Computed values

Calculations on Pb<sub>2</sub>Zn<sub>3</sub>P<sub>2</sub>O<sub>14</sub>Te<sub>2</sub> (P2<sub>1</sub>/c) with r²SCAN yield an elastic constant (C46) of 1.0 GPa. With r2SCAN+rVV10, we obtain for KNaSrCl4 (Imma) an energy of formation of -2.46 eV/atom. Calculations on Np<sub>3</sub>ZnTl<sub>2</sub>O<sub>12</sub> (C2/m) with r²SCAN yield a net moment of 0.06 μB/atom. With r²SCAN, we obtain for Be<sub>4</sub>NaSbO<sub>7</sub> (P6<sub>3</sub>mc) a switching barrier upper bound of 814 meV/atom, an ideal switching field upper bound of 192 MV/cm and a non-polar reference's energy above the crystal of 814 meV/atom. Calculations on Zr<sub>3</sub>Se<sub>4</sub>Te<sub>2</sub> (C2/m) with LDA yield a density of states within about 0.2 eV of the Fermi level of 0.145 states/eV per atom. With r²SCAN, we obtain for V<sub>2</sub>Bi<sub>4</sub>O<sub>11</sub> (P1) a bulk over shear modulus of 1.76, a longitudinal sound speed of 2.82 km/s, a transverse sound speed of 1.60 km/s, a mean sound speed of 1.78 km/s, a Debye temperature of 204 K and a minimum lattice thermal conductivity of 0.50 W/(m K). With AMSET without the carriers' screening of phonons (r2SCAN's bands fitted to HSE06's, with spin-orbit coupling), we obtain for SnCa<sub>3</sub>F<sub>2</sub> (Cmcm) a share of polar phonons in the pure crystal's scattering of holes at 600 K of 94 %, a ratio of the best axis's peak power factor with holes at 600 K by AMSET to the worst axis's at that doping of 13.7, a peak power factor with holes at 600 K by AMSET along the best axis of 8.5 μW/(cm K²), a conductivity with 10¹⁹ holes per cm³ at 600 K by AMSET of 4 S/cm and a mobility with 10¹⁹ holes per cm³ at 600 K by AMSET of 2 cm²/(V s). With r2SCAN+rVV10, we obtain for the interface between Ti(0001) and TiSi-terminated Ti<sub>5</sub>Si<sub>3</sub>(10−11) a work of separation of 3.96 J/m², a work of adhesion (at most twice the metal's surface energy) of 3.96 J/m², a contact angle of 50 degrees and a spacing of 1.61 Å. Calculations on BaInSb (Pnma) with r2SCAN+rVV10 yield a sunlight absorbed by an opaque piece of 57 %, a daylight through a 10 nm film of 25 %, a width of hyperbolic range of 0.00 eV and a mean interband ε2 from 800 to 2500 nm of 8.3. Calculations on Al<sub>3</sub>NbTi<sub>2</sub> (Cmmm) with MS2 (remark: doubtful: it includes the strain energy of another functional's geometry) yield an energy of formation of -0.41 eV/atom. With HSE06, we obtain for C<sub>14</sub>H<sub>9</sub>N<sub>3</sub>O<sub>3</sub> (P2<sub>1</sub>) a computed band gap of 3.03 eV. Calculations on Al<sub>2</sub>Mg<sub>2</sub>Y (I4/mmm) with r²SCAN yield a mean Bader basin volume (Y) of 19.0 Å³, a mean Bader basin volume (Mg) of 7.8 Å³ and a mean Bader basin volume (Al) of 37.3 Å³.